crystal; symmetry; system; method; result
Ba3Bi4O9; R32; -; r²SCAN; calculated smallest direct gap 1.996 eV
tetragonal La₂Pt₄Ga₃P; P-4m2, no. 115; -; r²SCAN; "width of hyperbolic range 0.00 eV; mean interband ε2 from 800 to 2500 nm 37"
orthorhombic ZrPt₄; Imma, no. 74; -; r²SCAN; "electrons per atom (filled shells, Zr 4d) 2.9; band centre from the Fermi level (filled shells, Zr 4d) -3.66 eV; electrons per atom (filled shells, Pt 5d) 8.9; band centre from the Fermi level (filled shells, Pt 5d) -3.60 eV"
Fe4Pt; R-3m; double counting: fixed, bands: pbesol, kelvin: 600; PBEsol+DMFT at 600 K with a fixed double counting, paramagnetic; "paramagnet's gap by DMFT 0.0 eV; paramagnet's largest lasting local moment along one axis by DMFT 2.37 μB; largest instantaneous local moment along one axis by DMFT 2.66 μB"